| formula | symmetry | functional | remark | result |
|---|---|---|---|---|
| cubic ZrVCrTl | F-43m, no. 216 | r2SCAN+rVV10 | - | unit cell volume (Z = 4) 292.0 Å³; volume per atom 18.25 Å³ |
| MnFe5Pt6 | Cmmm | SevenNet-0 (machine-learned potential) | not the ground state | conventional cell volume (24 atoms) 332.9 Å³; volume per atom 13.87 Å³ |
| rhombohedral Mn2Ni3 | R-3m, no. 166 | DFT-PBEsol | - | unit cell volume (hexagonal axes) 154.7 Å³; number of formula units Z 3 |
| rhombohedral Fe6CoSi | R-3m, no. 166 | DFT (r2SCAN) | - | unit cell volume (hexagonal axes) 274.6 Å³; number of atoms in the cell 24 |
| rhombohedral Mn5Al2 | R-3m, no. 166 | SevenNet-0 (machine-learned potential) | - | cell volume V (hexagonal axes) 249.3 Å³; number of formula units Z 3 |
| tetragonal Ti3MoRu2 | P4/mmm, no. 123 | r2SCAN+rVV10 | - | unit-cell volume 88.30 Å³; number of atoms in the cell 6 |
| Ruddlesden-Popper Sr2TiO4 | I4/mmm | rigid-ion Morse (force field) | - | volume of the conventional unit cell (14 atoms) 193.8 Å³ |
| monoclinic ordered WS1.5Te0.5 | Pm, no. 6 | rev-vdW-DF2 | - | conventional cell volume 122.3 Å³; number of atoms in the cell 6 |
| trigonal Mg4CdZnO6 | P-3m1, no. 164 | DFT-PBEsol | - | cell volume V 120.1 Å³; number of formula units Z 1 |
| trigonal V2PdAuS4 | P312, no. 149 | DFT (r2SCAN) | - | volume of the unit cell 392.3 Å³; number of atoms in the cell 24 |
| LiNbO3-type ZnTiO3 | R3c, no. 161 | DFT (r2SCAN) | - | volume of the conventional unit cell (hexagonal axes, Z = 6) 308.9 Å³; volume per atom 10.30 Å³ |
| rhombohedral NaYSSe | R3m, no. 160 | SevenNet-l3i5 (machine-learned potential) | - | volume of the unit cell (hexagonal axes) 295.6 Å³; number of atoms in the cell 12 |
| trigonal H2Hg2O3 | P-3m1, no. 164 | BEEF-vdW | - | conventional cell volume 93.30 Å³; number of formula units Z 1; volume per atom 13.33 Å³ |
| AuSnAs | C2 | DFT-PBEsol | - | volume of the unit cell (Z = 4) 290.0 Å³ |
| Zn2Co3MoS8 | P-43m | DFT (r2SCAN) | - | cell volume V (56 atoms) 905.5 Å³ |
| Hf4W | I4/m | HSE12s | - | conventional cell volume (10 atoms) 215.4 Å³ |
| trigonal Sn5C3Ge2 | P3m1, no. 156 | DFT-PBEsol | - | unit cell volume 204.0 Å³; number of atoms in the cell 10; volume per atom 20.40 Å³ |
| tetragonal Au3Cu | I4/mmm, no. 139 | DFT (r2SCAN) | - | unit-cell volume 129.2 Å³; number of formula units Z 2 |
| trigonal InSnSb | P3m1, no. 156 | LAK | - | conventional cell volume (Z = 1) 101.4 Å³ |
| cubic HfNiGe | F-43m, no. 216 | DFT-PBE | - | unit cell volume 201.3 Å³; number of formula units Z 4 |
| tetragonal ordered Zr0.5Ti0.5O2 | I-4m2, no. 119 | PW91 | - | volume of the unit cell (12 atoms) 156.8 Å³ |
| tetragonal MnRhGa2 | P4/mmm, no. 123 | DFT (r2SCAN) | - | unit cell volume (Z = 1) 55.08 Å³ |
| cubic TaAl | P213, no. 198 | LAK | - | unit cell volume 140.7 Å³; number of formula units Z 4; volume per atom 17.59 Å³ |
| MgCdO2 | R-3m | SevenNet-l3i5 (machine-learned potential) | - | conventional cell volume (hexagonal axes) 139.2 Å³; number of formula units Z 3 |